First-principles data

HSEsol gives Mg4CdTe5 (P3m1) a cell volume V (20 atoms) of 666.2 Å³ and a volume per atom of 33.31 Å³.
r2SCAN+rVV10 gives K2CuP (Cmcm) a cell volume V (Z = 4) of 406.9 Å³ and a volume per atom of 25.43 Å³.
PBEsol gives ordered GeS0.5Se0.25Te0.25 (Pmmm) a cell volume V of 171.8 Å³, a number of atoms in the cell of 8 and a volume per atom of 21.48 Å³.
PET-OMAD-S (machine-learned potential) gives Al2Se2Te (Immm) a cell volume V of 235.8 Å³ and a number of formula units Z of 2.